Computed values

Calculations on Li2 N1 (Fm-3m, No. 225) with DFT-r2SCAN yield a cell volume V (12 atoms) of 111.8 Å³.
Calculations on Ag1 Al3 Cu1 (Cm, No. 8) with DFT-r2SCAN yield a cell volume V (Z = 2) of 151.9 Å³.
With DFT-HSE06, we obtain for Ba2 N3 P1 (P-1, No. 2) a cell volume V (Z = 2) of 205.4 Å³.
With r2SCAN+rVV10, we obtain for NiAs-type ScTe (P6$_{3}$/mmc, No. 194) a cell volume V of 101.2 Å³ and a number of formula units Z of 2.
Calculations on C1 Nb1 (P-6m2, No. 187) with PET-OMAD-S (machine-learned potential) yield a cell volume V (Z = 1) of 22.65 Å³.
Calculations on H3 Mo16 Ta2 Te24 (P-1, No. 2) with DFT-r2SCAN yield a cell volume V (Z = 1) of 1120 Å³ and a volume per atom of 24.88 Å³.
With DFT-r2SCAN, we obtain for As1 Be1 Cs1 (P6$_{3}$/mmc, No. 194) a cell volume V of 158.6 Å³, a number of atoms in the cell of 6 and a volume per atom of 26.43 Å³.
Calculations on Cu2 Eu1 Ga2 (P4/nmm, No. 129) with HSE12 yield a cell volume V (Z = 2) of 189.8 Å³ and a volume per atom of 18.98 Å³.
Calculations on HfSnO4 (I41/a) with PW91 yield a cell volume V (Z = 4) of 281.7 Å³.
Calculations on B4 Cr2 Mn1 (Immm, No. 71) with PET-OMat-S (machine-learned potential) yield a cell volume V (14 atoms) of 111.6 Å³ and a volume per atom of 7.969 Å³.
With DFT-r2SCAN, we obtain for cubic antiperovskite Ca$_{3}$BiN a cell volume V (Z = 1) of 116.6 Å³ and a volume per atom of 23.32 Å³.
Calculations on Ge1 S1 Se1 (P2$_{1}$/m, No. 11) with PBE+D3(BJ) yield a cell volume V (6 atoms) of 124.8 Å³ and a volume per atom of 20.80 Å³.
Calculations on Al2 In1 N4 Ti1 (Pm, No. 6) with DFT-PBEsol yield a cell volume V of 97.08 Å³ and a number of atoms in the cell of 8.
Calculations on In1 O3 Sb1 (Cm, No. 8) with MACE-MPA-0 (machine-learned potential) yield a cell volume V of 165.6 Å³, a number of atoms in the cell of 10 and a volume per atom of 16.56 Å³.
With DFT-PBE, we obtain for L21 LaAu$_{2}$In a cell volume V (Z = 4) of 381.0 Å³ and a volume per atom of 23.81 Å³.
Calculations on CaIrIn (P-62m) with DFT-r2SCAN yield a cell volume V (9 atoms) of 194.0 Å³.
With DFT-PBEsol, we obtain for antifluorite Li$_{2}$O a cell volume V (12 atoms) of 100.4 Å³.
Calculations on Hf1 Mo1 Rh1 Zr1 (P4mm, No. 99) with SevenNet-0 (machine-learned potential) yield a cell volume V (4 atoms) of 73.23 Å³ and a volume per atom of 18.31 Å³.
With optB88-vdW, we obtain for Hf2ZrTe3S2Se (Cm) a cell volume V of 509.3 Å³, a number of atoms in the cell of 18 and a volume per atom of 28.29 Å³.
Calculations on ScCuIn (F-43m) with DFT-PBEsol yield a cell volume V of 237.7 Å³ and a number of atoms in the cell of 12.
With r2SCAN+D3(BJ), we obtain for Hf1 S8 Zr3 (P2/m, No. 10) a cell volume V of 271.7 Å³ and a number of formula units Z of 1.
Calculations on TiW3 (Immm) with DFT-r2SCAN yield a cell volume V of 126.7 Å³ and a number of formula units Z of 2.
With DFT-r2SCAN, we obtain for Ca6 Cr2 H1 N6 (R-3, No. 148) a cell volume V (hexagonal axes) of 639.0 Å³ and a number of formula units Z of 3.
With DFT-PBEsol, we obtain for Hf1 O8 Ti3 (Immm, No. 71) a cell volume V of 260.6 Å³ and a number of formula units Z of 2.
Calculations on TaNb (P4/mmm) with DFT-PBE yield a cell volume V of 37.08 Å³ and a number of formula units Z of 1.
With DFT-r2SCAN, we obtain for Ag1 Al1 S2 (P-4m2, No. 115) a cell volume V (Z = 1) of 84.50 Å³ and a volume per atom of 21.12 Å³.
Calculations on Cl1 Mg2 P1 (P-6m2, No. 187) with DFT-r2SCAN yield a cell volume V (Z = 1) of 89.93 Å³.
With DFT-r2SCAN, we obtain for F7 In1 Li4 (P-1, No. 2) a cell volume V (12 atoms) of 141.6 Å³.
Calculations on LaAgAs2 (P4/nmm) with DFT-r2SCAN yield a cell volume V of 181.5 Å³ and a number of formula units Z of 2.
With r2SCAN+U+rVV10, we obtain for Cd1 Cl6 Mn2 (P-31m, No. 162) a cell volume V (Z = 1) of 211.2 Å³ and a volume per atom of 23.47 Å³.
Calculations on Na3CuCl4 (I-42m) with PET-OMat-S (machine-learned potential) yield a cell volume V of 434.9 Å³ and a number of formula units Z of 2.
Calculations on BaAs (P-6m2) with r2SCAN+rVV10 yield a cell volume V (Z = 2) of 143.3 Å³ and a volume per atom of 35.83 Å³.